First-principles data

Within r2SCAN+rVV10, amorphous niobium titanium tantalum oxide (Nb0.55Ti0.3Ta0.15O2.35) (remark: a learned potential made the glass) is found to have a density of 4.807 g/cm³, a Young's modulus of 88.525 GPa, a mean coordination of the cations of 5.589, a mean bond length of 1.945 Å and a formation energy of -2.987 eV/atom.
BaSc6Se9 [P-62m] was studied in r2SCAN, where its density equals 4.34 g/cm³, its energy above competing phases equals 30 meV/atom, its cohesive energy equals 5.06 eV/atom and its states at Fermi level equals 0.38 per eV per atom.
Within r2SCAN, amorphous Ni-Ti-Hf (27 at.% Ti and 19 at.% Hf, balance Ni) (remark: a learned potential made the glass) is found to have a density of 9.21 g/cm³.
Y2AlTeSeBr3Cl2 [#5] was studied in r2SCAN, where its density equals 3.53 g/cm³, its energy above competing phases equals 11 meV/atom and its cohesive energy equals 4.24 eV/atom.
ZnTa2N4 (zinc tantalum nitride) [#91] was studied in r2SCAN, where its density equals 9.66 g/cm³, its energy above competing phases equals 149 meV/atom and its cohesive energy equals 6.09 eV/atom.
Within r2SCAN, BaI2·2H2O [#15] is found to have a density of 4.18 g/cm³, an energy above competing phases of -6 meV/atom and a cohesive energy of 3.60 eV/atom. Experiment gives BaI2·2H2O (C2/c) a density of 4.205 g/cm³.
Within r2SCAN, AgCuZnSnTe4 [#82] (NSP calculation) is found to have a density of 5.92 g/cm³ and a cohesive energy of 2.84 eV/atom.
Mg10Al3O4(NH)2(CN2)8F [#160] was studied in r2SCAN+rVV10, where its density equals 2.62 g/cm³, its energy above competing phases equals 69 meV/atom and its cohesive energy equals 5.46 eV/atom.
Within r2SCAN, La6Sn2C (lanthanum tin carbide) [#225] is found to have a density of 6.65 g/cm³, an energy above competing phases of 12 meV/atom, a cohesive energy of 4.77 eV/atom and a states at Fermi level of 0.71 per eV per atom.
Within r2SCAN, Al12W5O33 (aluminum tungsten oxide) [#148] is found to have a density of 6.38 g/cm³, an energy above competing phases of 31 meV/atom and a cohesive energy of 6.40 eV/atom.
Within r2SCAN+rVV10, amorphous Hf59Al18Zr18Ti5 oxide (remark: a learned potential made the glass) is found to have a density of 7.60 g/cm³.
SiS2 [#15] was studied in r2SCAN, where its density equals 2.11 g/cm³, its energy above competing phases equals 28 meV/atom and its cohesive energy equals 4.26 eV/atom. When SiS2 (Ibam) is measured, the cohesive energy is 4.21 eV per atom (heats of formation). When SiS2 (orthorhombic, Ibam) is measured, the density is 2.04 g/cm³.
amorphous Hf-Te-O (cation ratio Hf:Te = 68:32) was studied in r2SCAN+rVV10 (remark: a learned potential made the glass), where its density equals 7.628 g/cm³, its Young's modulus equals 86.114 GPa, its mean coordination of the cations equals 5.571, its mean bond length equals 2.067 Å and its formation energy equals -2.863 eV/atom.
NaScTe2 (sodium scandium telluride) [#166] was studied in r2SCAN+rVV10, where its density equals 4.71 g/cm³ and its cohesive energy equals 4.00 eV/atom.
Within r2SCAN, Cr6CN [#2] is found to have a density of 6.23 g/cm³.
Within r2SCAN+rVV10, amorphous lanthanum tellurium oxide (La0.27Te0.73O1.865) (remark: a learned potential made the glass) is found to have a density of 5.55 g/cm³.
RbNa2NbO4 (rubidium sodium niobium oxide) [#121] was studied in r2SCAN, where its density equals 3.57 g/cm³, its energy above competing phases equals 20 meV/atom and its cohesive energy equals 4.98 eV/atom.
Within r2SCAN, amorphous Fe-B-Hf (25 at.% B and 18 at.% Hf, balance Fe) (remark: a learned potential made the glass) is found to have a density of 9.41 g/cm³.
Within PBEsol, MgZn3SeTe3 [#156] is found to have a density of 5.098 g/cm³, a mean distance to the nearest neighbour of 2.583 Å, a lattice constant a of 4.258 Å, a lattice constant c of 14.15 Å and a mean distance from the Zn site to its 4 nearest neighbours of 2.592 Å.
LaBiO2 [R-3m] was studied in r2SCAN+rVV10, where its density equals 7.51 g/cm³, its energy above competing phases equals 128 meV/atom, its cohesive energy equals 5.63 eV/atom and its states at Fermi level equals 0.16 per eV per atom.
Within r2SCAN, intermetallic HfCuAg2 [#59] is found to have a density of 11.31 g/cm³, an energy above competing phases of 39 meV/atom, a cohesive energy of 4.06 eV/atom and a states at Fermi level of 0.52 per eV per atom.
Within r2SCAN+rVV10, In2SbSe5 [P2/c] is found to have a density of 5.59 g/cm³, an energy above competing phases of 31 meV/atom, a cohesive energy of 3.19 eV/atom and a states at Fermi level of 0.09 per eV per atom.
Within r2SCAN+rVV10, Bi2WTe5 (bismuth tungsten telluride) [#2] is found to have a density of 8.08 g/cm³, an energy above competing phases of 39 meV/atom, a cohesive energy of 3.42 eV/atom and a states at Fermi level of 0.07 per eV per atom.
Within r2SCAN, TaW [Pmm2] is found to have a density of 17.64 g/cm³, a mean distance to the nearest neighbour of 2.637 Å, a lattice constant a of 5.152 Å, a lattice constant b of 5.172 Å, a lattice constant c of 5.155 Å and a mean distance from the Ta site to its first shell of neighbours of 2.974 Å.